Ti4CoPd (P4/mmm)
functional: r²SCAN
heat of formation: -0.37 eV atom⁻¹

HgMnSSe (Cm, no. 8)
functional: GGA-PBEsol
remark: not the ground state
heat of formation: -0.25 eV atom⁻¹

MoRuGe (P6̄m2, no. 187)
functional: r2SCAN+rVV10
heat of formation: -0.14 eV atom⁻¹

Sr₃B₂S₆ (C2/c, no. 15)
functional: r²SCAN
heat of formation: -1.61 eV atom⁻¹

GdN (gadolinium mononitride) (Fm3̄m, no. 225)
functional: vdW-DF-cx
heat of formation: -1.78 eV atom⁻¹
lab value: formation enthalpy -331 kJ/mol (rock salt)

FeSeF₇ (P2₁, no. 4)
functional: r2SCAN+U+rVV10
heat of formation: -2.15 eV atom⁻¹

VSn2 (P6222)
functional: r²SCAN
heat of formation: 0.14 eV atom⁻¹

CeN (cerium mononitride) (Fm3̄m, no. 225)
functional: optB88-vdW
heat of formation: -1.67 eV atom⁻¹
lab value: formation enthalpy -78.2 kcal/mol (298 K)

ZrNb₃O₆ (R3̄, no. 148)
functional: r²SCAN
heat of formation: -2.88 eV atom⁻¹

La₁₁Fe₄Ga₉ (Cmmm, no. 65)
functional: r²SCAN
heat of formation: -0.35 eV atom⁻¹

ZnY₂Pd₃ (P4/mmm, no. 123)
functional: GGA-PBEsol
heat of formation: -0.73 eV atom⁻¹

spinel cadmium chromium sulfide
functional: RPBE
heat of formation: -0.69 eV atom⁻¹